Calculated properties

Compound  Symmetry  Case  Theory  Remark  Result
La8Hf15FeIr16  P-4m2  -  DFT-PBEsol  the magnetic order is undecided  net magnetic moment 0.04 μB per atom
Hf4BiAsP2  P-6m2  (11-20)-oriented surface, 3.7 Å thick film  MACE-MPA-0 (machine-learned potential)  -  surface energy 1.15 J/m²
Cu6SnWSe8  F-43m  -  DFT-r2SCAN  -  mean electron effective mass 0.14 electron masses
CrPd5Te  P4/mmm  -  DFT-r2SCAN  -  elastic constant (C11) 181 GPa; elastic constant (C12) 115 GPa; elastic constant (C13) 126 GPa; elastic constant (C33) 186 GPa; elastic constant (C44) 65.4 GPa; elastic constant (C66) 59.1 GPa